DFT results

Ga4Sn in I4/mmm
functional: r2SCAN
reflectance (450 nm): 84 %
reflectance (550 nm): 84 %
reflectance (633 nm): 84 %
reflectance (650 nm): 84 %

Mo2Ga2C in P63/mmc
functional: r2SCAN
plasma energy: 3.6 eV
root mean square Fermi speed: 0.45 ×10⁶ m/s
coupling weighted logarithmic mean phonon energy: 23 meV
coupling weighted root mean square phonon energy: 37 meV
lambda times mean square phonon energy: 400 meV²
phonon energy below which half of lambda lies: 23 meV

Hf3Ni4Ge4 in Immm
functional: r2SCAN
states at Fermi level with spin-orbit coupling: 0.31 per eV per atom

anticotunnite lithium oxide, uniaxial strain ∥ [010]: +1%
functional: r²SCAN+D4
static dielectric constant: 13
experiment: unstrained Li2O (Fm-3m): static permittivity 6 (at 7-15 GHz, before irradiation, microwave cavity perturbation)